First-principles data

[SevenNet-0 (machine-learned potential)] Th2Cd (I4/mcm): unit cell volume = 362.3 Å³, number of atoms in the cell = 12, volume per atom = 30.19 Å³
[LDA] C54 titanium disilicide: unit cell volume = 324.1 Å³, number of formula units Z = 8